Calculated properties

At the r2SCAN meta-GGA level, Ge6NbTi2 (C222, #21) shows a convex hull distance ΔE_hull of 35 meV atom⁻¹, a cohesive energy (E_coh) of 4.72 eV atom⁻¹, a density of states at the Fermi energy of 0.32 per eV per atom, a band value of the electronic specific heat coefficient of 6.75 mJ/(mol K²) and a mass per unit volume of 7.25 g/cm³.
At the r2SCAN meta-GGA level, O13Rb2Ti6 (C2/m, #12) shows an isochoric heat capacity CV at T = 50 K of 55 J/(mol K), an isochoric heat capacity CV at T = 100 K of 155 J/(mol K), an isochoric heat capacity CV at T = 200 K of 315 J/(mol K), an isochoric heat capacity CV at T = 298 K of 397 J/(mol K), an isochoric heat capacity CV at T = 600 K of 483 J/(mol K) and an isochoric heat capacity CV at T = 1000 K of 508 J/(mol K).
According to r2SCAN+rVV10, HoInTe2 (R-3m, #166) (remark: 4f levels left out) has a convex hull distance ΔE_hull of 21 meV atom⁻¹, a density of states at the Fermi energy of 0.018 per eV per atom, a band value of the electronic specific heat coefficient of 0.16 mJ/(mol K²), a mass per unit volume of 6.76 g/cm³ and an energy of formation including the spin-orbit interaction of -1.112 eV atom⁻¹.
According to r2SCAN meta-GGA, AlH4Th2 (I4/mcm, #140) has a convex hull distance ΔE_hull of 43 meV atom⁻¹, a cohesive energy (E_coh) of 4.05 eV atom⁻¹, a density of states at the Fermi energy of 0.21 per eV per atom, a band value of the electronic specific heat coefficient of 3.50 mJ/(mol K²), a mass per unit volume of 8.66 g/cm³ and an energy of formation including the spin-orbit interaction of -0.512 eV atom⁻¹.